Calculated properties

We ran DFT-r2SCAN on the (1-10) surface of Sr4Ca4Ti3Ge5O24 in P1 and found that its surface energy is 1.30 J/m².